Calculated properties

With DFT-PBEsol, we obtain for Zr3C2 (space group C2/m) a DOS near E<sub>F</sub> (about ±0.2 eV) of 0.394 states/eV per atom, a G<sub>VRH</sub> of 111.9 GPa, a polycrystalline Young's modulus (Hill) of 274.1 GPa, a Poisson's ratio (Voigt–Reuss–Hill average) of 0.225, a longitudinal wave speed c<sub>L</sub> in a polycrystal of 6.986 km s⁻¹ and a S-wave velocity of the polycrystalline material of 4.161 km s⁻¹.
With DFT-r2SCAN, we obtain for tetragonal Zn<sub>2</sub>AgMg (space group I-4m2) a DOS near E<sub>F</sub> (about ±0.2 eV) of 0.227 states/eV per atom, an average band velocity magnitude at E<sub>F</sub> of 11.28 10⁵ m/s, a G<sub>VRH</sub> of 18.85 GPa, a polycrystalline Young's modulus (Hill) of 52.32 GPa, an elastic stiffness coefficient c<sub>11</sub> of 98.74 GPa and an elastic stiffness coefficient c<sub>12</sub> of 63.11 GPa.
With SOGGA, we obtain for orthorhombic Al<sub>5</sub>NiPtBa (space group Imm2) a DOS near E<sub>F</sub> (about ±0.2 eV) of 0.326 states/eV per atom.
Calculations on the (11-20) surface of Ni2Sn (space group P63/mmc) (8.5 Å film) with DFT-HSE06 yield a DOS near E<sub>F</sub> (about ±0.2 eV) of 0.447 states/eV per atom.
Calculations on IrCoCu2Al6 (space group P3m1) (+6.75% shear strain between [0001] and [1-100]) with DFT-HSE06 yield a DOS near E<sub>F</sub> (about ±0.2 eV) of 0.189 states/eV per atom.
With optB86b-vdW, we obtain for a (10-10) film of La<sub>2</sub>Mg<sub>6</sub>Ge<sub>3</sub> (~7 Å thick, indexed on the ordered crystal's axes) a DOS near E<sub>F</sub> (about ±0.2 eV) of 0.382 states/eV per atom.
Calculations on PdNi3 (space group I4/mmm) with DFT-HSE06 yield a DOS near E<sub>F</sub> (about ±0.2 eV) of 0.446 states/eV per atom, a spin polarization near the Fermi level of -53.37 % and a maximum local spin moment of 1.152 μ_B.
Calculations on the (110) surface of tetragonal NiRu<sub>4</sub>Hf<sub>5</sub> (space group P4/mmm) (9.0 Å thick layer) with DFT-r2SCAN yield a DOS near E<sub>F</sub> (about ±0.2 eV) of 0.680 states/eV per atom.
Calculations on tetragonal Zn<sub>3</sub>Pt<sub>4</sub>Mg (space group I4/mmm) (under biaxial strain of +2.4% in the (100) plane) with revTPSS yield a DOS near E<sub>F</sub> (about ±0.2 eV) of 0.239 states/eV per atom.
With DFT-PBEsol, we obtain for orthorhombic TaW<sub>3</sub>B<sub>4</sub> (space group Amm2) (under biaxial strain of +2% in the (100) plane) a DOS near E<sub>F</sub> (about ±0.2 eV) of 0.336 states/eV per atom, a strain energy of 15.85 meV atom⁻¹ and a mean in-plane normal stress in the tension-positive convention of 11.81 GPa.
With DFT-PBEsol, we obtain for tetragonal RhYC (space group P4<sub>2</sub>/mmc) a DOS near E<sub>F</sub> (about ±0.2 eV) of 0.470 states/eV per atom, a G<sub>VRH</sub> of 63.47 GPa, a polycrystalline Young's modulus (Hill) of 166.9 GPa, an elastic stiffness coefficient c<sub>11</sub> of 417.5 GPa, an elastic stiffness coefficient c<sub>12</sub> of 87.65 GPa and an elastic stiffness coefficient c<sub>13</sub> of 73.78 GPa.
With DFT-r2SCAN, we obtain for monoclinic Pt<sub>2</sub>Fe<sub>2</sub>V (space group C2/m) (remark: doubtful) a DOS near E<sub>F</sub> (about ±0.2 eV) of 0.670 states/eV per atom, a spin polarization near the Fermi level of -22.14 % and a maximum local spin moment of 3.005 μ_B.
With DFT-r2SCAN, we obtain for tetragonal Co<sub>4</sub>W<sub>2</sub>Nb (space group I4mm) (in the NbW<sub>2</sub>Mo<sub>4</sub> lattice) a DOS near E<sub>F</sub> (about ±0.2 eV) of 0.758 states/eV per atom, a spin polarization near the Fermi level of -7.19 % and a maximum local spin moment of 2.130 μ_B.
Calculations on tetragonal GaMn<sub>6</sub>Ge (space group P4/mmm) (under biaxial strain of +2% in the (100) plane) with DFT-PBEsol yield a DOS near E<sub>F</sub> (about ±0.2 eV) of 0.963 states/eV per atom, a spin polarization near the Fermi level of -3.79 %, a maximum local spin moment of 2.802 μ_B, a strain energy of 4.645 meV atom⁻¹ and a mean in-plane normal stress in the tension-positive convention of 2.780 GPa.
With r²SCAN+D3(BJ), we obtain for rhombohedral SbGaSe<sub>2</sub>Te (space group R3m) (remark: doubtful: the average over energy may be far from the value at the Fermi level itself, and can even change the other way) a DOS near E<sub>F</sub> (about ±0.2 eV) of 0.248 states/eV per atom.
Calculations on tetragonal CaGeN (space group P4/nmm) with DFT-HSE06 yield a DOS near E<sub>F</sub> (about ±0.2 eV) of 0.146 states/eV per atom.
With DFT-r2SCAN, we obtain for tetragonal ZnCu<sub>2</sub>Hf (space group P4/mmm) a DOS near E<sub>F</sub> (about ±0.2 eV) of 0.634 states/eV per atom, an average band velocity magnitude at E<sub>F</sub> of 5.114 10⁵ m/s, an elastic stiffness coefficient c<sub>11</sub> of 128.5 GPa, an elastic stiffness coefficient c<sub>12</sub> of 140.2 GPa, an elastic stiffness coefficient c<sub>13</sub> of 121.5 GPa and an elastic stiffness coefficient c<sub>33</sub> of 172.7 GPa.
With DFT-PBEsol, we obtain for Pd2B (space group C2/m) a DOS near E<sub>F</sub> (about ±0.2 eV) of 0.356 states/eV per atom.
Calculations on trigonal VHfS<sub>3</sub>Te (space group P3m1) with DFT (LDA) yield a DOS near E<sub>F</sub> (about ±0.2 eV) of 0.458 states/eV per atom, a spin polarization near the Fermi level of 61.55 % and a maximum local spin moment of 1.055 μ_B.
With r²SCAN+D3(BJ)-ATM, we obtain for orthorhombic CuIrZr (space group Cmcm) a DOS near E<sub>F</sub> (about ±0.2 eV) of 0.552 states/eV per atom.
With DFT-r2SCAN, we obtain for the (0001) surface of rhombohedral Pt<sub>3</sub>Mg<sub>4</sub> (space group R-3m) (7.1 Å thick layer) (remark: doubtful) a DOS near E<sub>F</sub> (about ±0.2 eV) of 0.350 states/eV per atom.
Calculations on rhombohedral MoNbVP<sub>3</sub> (space group R3) (under biaxial strain of +1.6% in the (0001) plane) with DFT-r2SCAN yield a DOS near E<sub>F</sub> (about ±0.2 eV) of 0.474 states/eV per atom, a strain energy of 6.118 meV atom⁻¹ and a mean in-plane normal stress in the tension-positive convention of 4.283 GPa.
Calculations on Co4EuP3 (space group P4/mmm) (same cell size and shape as EuCu4P3) with PBEsol+SOC yield a DOS near E<sub>F</sub> (about ±0.2 eV) of 1.190 states/eV per atom, a maximum local spin moment of 6.378 μ_B and a maximum absolute site-resolved orbital moment m<sub>orb</sub> of 0.464 μ_B.
Calculations on rhombohedral Sc<sub>2</sub>SeS (space group R-3m) with DFT-HSE06 yield a DOS near E<sub>F</sub> (about ±0.2 eV) of 0.376 states/eV per atom and an average band velocity magnitude at E<sub>F</sub> of 4.860 10⁵ m/s.
With DFT-PBEsol, we obtain for rhombohedral Tl<sub>2</sub>Hf<sub>5</sub>N<sub>3</sub> (space group R-3m) a DOS near E<sub>F</sub> (about ±0.2 eV) of 0.386 states/eV per atom.
Calculations on Au3In4Sn (space group P4mm) with optB88-vdW yield a DOS near E<sub>F</sub> (about ±0.2 eV) of 0.349 states/eV per atom.
With WC, we obtain for Lu4SnC2Bi (space group P-6m2) (on the lattice of Lu4SnC2Sb) a DOS near E<sub>F</sub> (about ±0.2 eV) of 0.343 states/eV per atom.
Calculations on orthorhombic Zn<sub>2</sub>Fe (space group Cmcm) with DFT-r2SCAN yield a DOS near E<sub>F</sub> (about ±0.2 eV) of 0.317 states/eV per atom, a spin polarization near the Fermi level of -16.23 % and a maximum local spin moment of 2.729 μ_B.
Calculations on tetragonal Pd<sub>3</sub>Ti (space group I4/mmm) with r²SCAN+rVV10 yield a DOS near E<sub>F</sub> (about ±0.2 eV) of 0.462 states/eV per atom and an average band velocity magnitude at E<sub>F</sub> of 3.877 10⁵ m/s.
Calculations on CoNiCuAl3 (space group P3m1) (+1.6% biaxial strain in the (11-20) plane) with r²SCAN+rVV10 yield a DOS near E<sub>F</sub> (about ±0.2 eV) of 0.390 states/eV per atom, a polarization-averaged intraband plasma energy of 4.884 eV, a direction-averaged resistivity scaling figure of merit (ρ<sub>0λ</sub>) of 12.59 10⁻¹⁶ Ω m², a strain energy of 6.343 meV atom⁻¹ and a mean in-plane normal stress in the tension-positive convention of 5.129 GPa.
Calculations on cubic PtIrScMg (space group F-43m) with DFT-r2SCAN (remark: doubtful) yield a DOS near E<sub>F</sub> (about ±0.2 eV) of 0.298 states/eV per atom.
With N12, we obtain for tetragonal In<sub>2</sub>AuSc<sub>3</sub> (space group P4/mmm) a DOS near E<sub>F</sub> (about ±0.2 eV) of 0.900 states/eV per atom.